Computed values

ordered Zr1.5Ti0.5CSe (P3m1, No. 156)
functional: DFT-r2SCAN
width of hyperbolic range: 0.00 eV
mean interband ε2 from 800 to 2500 nm: 32

Ba4N12Te (R-3, No. 148)
functional: DFT-r2SCAN
width of hyperbolic range: 0.00 eV
mean interband ε2 from 800 to 2500 nm: 11

Cu2LaSrSi2 (P-3m1, No. 164)
functional: DFT-r2SCAN
width of hyperbolic range: 0.05 eV
mean interband ε2 from 800 to 2500 nm: 27

PdCa3 (Cmcm, No. 63)
functional: DFT-r2SCAN
width of hyperbolic range: 0.00 eV
mean interband ε2 from 800 to 2500 nm: 35

Cu9Ni3Sr (C2/m, No. 12)
functional: DFT-r2SCAN
width of hyperbolic range: 0.00 eV
mean interband ε2 from 800 to 2500 nm: 42

Zn8Cu4Hf (I4/mmm, No. 139)
functional: DFT-r2SCAN
width of hyperbolic range: 0.00 eV
mean interband ε2 from 800 to 2500 nm: 59

Y5PtS4 (I4/mmm)
functional: DFT-r2SCAN
width of hyperbolic range: 0.00 eV
mean interband ε2 from 800 to 2500 nm: 24

Au2Sb3 (R-3m, No. 166)
functional: r2SCAN+rVV10
width of hyperbolic range: 0.00 eV
mean interband ε2 from 800 to 2500 nm: 67

GaPt5Mn (P4/mmm, No. 123)
functional: DFT-r2SCAN
width of hyperbolic range: 0.00 eV
mean interband ε2 from 800 to 2500 nm: 37

Mo4V5Nb (P4/mmm, No. 123)
functional: DFT-r2SCAN
width of hyperbolic range: 0.00 eV
mean interband ε2 from 800 to 2500 nm: 39

Ag5Pd5Ba2 (Pmmm, No. 47)
functional: DFT-r2SCAN
width of hyperbolic range: 0.00 eV
mean interband ε2 from 800 to 2500 nm: 15

Pd5MgYAs2 (P4/mmm, No. 123)
functional: DFT-r2SCAN
width of hyperbolic range: 0.00 eV
mean interband ε2 from 800 to 2500 nm: 38

LaMg3Ag2 (C2/m)
functional: DFT-r2SCAN
width of hyperbolic range: 0.00 eV
mean interband ε2 from 800 to 2500 nm: 46

Ni4Y3Ge4 (Immm, No. 71)
functional: DFT-r2SCAN
width of hyperbolic range: 0.00 eV
mean interband ε2 from 800 to 2500 nm: 34

Rh9Y2Ba (R-3m, No. 166)
functional: DFT-r2SCAN
width of hyperbolic range: 0.00 eV
mean interband ε2 from 800 to 2500 nm: 59

NbSc2MgN4 (P2/m, No. 10)
functional: DFT-r2SCAN
width of hyperbolic range: 0.46 eV
mean interband ε2 from 800 to 2500 nm: 0.80